At the DFT-r2SCAN level, HfSi$_2$ (P6$_2$22, No. 180) shows a conventional cell volume of 144.1 Å³ and a number of formula units Z of 3.
At the CHGNet 0.3.0 (machine-learned potential) level, CrN$_4$TiW$_2$ (P3m1, No. 156) shows a unit cell volume of 155.2 Å³ and a number of atoms in the cell of 16.
At the DFT-r2SCAN level, antiperovskite Mn$_3$NPd (Pm$\bar{3}$m, No. 221) shows a unit cell volume (5 atoms) of 63.00 Å³ and a volume per atom of 12.60 Å³.
According to DFT-PBEsol, Br$_3$RbTi (P6$_3$/mmc, No. 194) has a cell volume (Z = 2) of 287.5 Å³.
According to DFT-PBEsol, chalcopyrite CuGaS$_2$ has a volume of the conventional unit cell of 297.5 Å³, a number of formula units Z of 4 and a volume per atom of 18.59 Å³.
At the PET-OMAD-S (machine-learned potential) level, As$_3$Ga$_4$In$_2$P$_3$ (Cm, No. 8) shows a unit-cell volume (Z = 2) of 554.0 Å³ and a volume per atom of 23.09 Å³.
At the DFT-r2SCAN level, Fe$_5$Si (P$\bar{3}$m1, No. 164) shows a volume of the unit cell (Z = 1) of 68.76 Å³.
At the DFT-r2SCAN level, Mo$_5$Nb$_5$V$_2$ (C2/m, No. 12) shows a unit cell volume of 386.9 Å³ and a number of formula units Z of 2.
According to GFN1-xTB (tight binding), RhRu$_7$ (Cmm2, No. 35) has a conventional cell volume of 225.7 Å³ and a number of atoms in the cell of 16.
According to r2SCAN+rVV10, ordered ZnTe$_{0.75}$S$_{0.25}$ (Cm, No. 8) has a unit cell volume of 413.6 Å³, a number of atoms in the cell of 16 and a volume per atom of 25.85 Å³.
At the SevenNet-l3i5 (machine-learned potential) level, GeS$_3$SeSn (P1, No. 1) shows a volume of the unit cell of 176.2 Å³, a number of formula units Z of 1 and a volume per atom of 29.36 Å³.
According to DFT-r2SCAN, ordered Mg$_{0.25}$Zn$_{0.75}$O (Pmn2$_1$, No. 31) has a unit cell volume (16 atoms) of 189.0 Å³.